Computed values

At the r2SCAN+rVV10 level, ThTeCl2 (space group C2/m, no. 12) shows a theoretical density of 5.81 g/cm3 and an atomization energy per atom of 4.96 eV/atom.
According to r2SCAN meta-GGA, PbAs (space group Fm-3m, no. 225) has a theoretical density of 8.91 g/cm3, a decomposition energy (negative if stable) of 107 meV per atom, an atomization energy per atom of 2.83 eV/atom and an electronic DOS g(EF) of 0.38 per eV per atom.
According to r2SCAN meta-GGA, Zr2SnB (space group P6_3/mmc, no. 194) has a theoretical density of 6.67 g/cm3, a decomposition energy (negative if stable) of 154 meV per atom, an atomization energy per atom of 5.88 eV/atom and an electronic DOS g(EF) of 0.27 per eV per atom.
According to r2SCAN meta-GGA, lithium tetrafluoroborate (space group I4_1/amd, no. 141) has a theoretical density of 2.72 g/cm3, a decomposition energy (negative if stable) of 36 meV per atom and an atomization energy per atom of 5.02 eV/atom. Experimentally, LiBF4 (orthorhombic) has a density of 1.967 g/cm³.
At the r2SCAN meta-GGA level, anticotunnite lithium sulfide shows a theoretical density of 1.77 g/cm3, a decomposition energy (negative if stable) of 60 meV per atom and an atomization energy per atom of 3.49 eV/atom. In the lab, Li2S (Fm-3m) shows a density of 1.66 g/cm³ (given as specific gravity). In the lab, Li2S (antifluorite, Fm-3m) shows a cohesive energy of 250.8 kcal/mol, or 3.625 eV per atom.
At the r2SCAN meta-GGA level, EuTaN2 (space group Fd-3m, no. 227) shows a theoretical density of 11.77 g/cm3, an atomization energy per atom of 6.28 eV/atom and an electronic DOS g(EF) of 0.41 per eV per atom.
At the DFT (PBE) level, chromium nitride (space group P6_3mc, no. 186) (without spin polarization) shows a theoretical density of 6.72 g/cm3, an atomization energy per atom of 5.21 eV/atom and an electronic DOS g(EF) of 0.59 per eV per atom. In experiments on CrN (NaCl type, Fm-3m), the cohesive energy is 5.14 eV per atom. In experiments on CrN (cubic, Fm-3m), the density is 6.14 g/cm³ (theoretical density).
According to r2SCAN meta-GGA, Sc2CuAuSi2 (space group P3m1, no. 156) has a theoretical density of 6.74 g/cm3, a decomposition energy (negative if stable) of 34 meV per atom, an atomization energy per atom of 4.84 eV/atom and an electronic DOS g(EF) of 0.22 per eV per atom.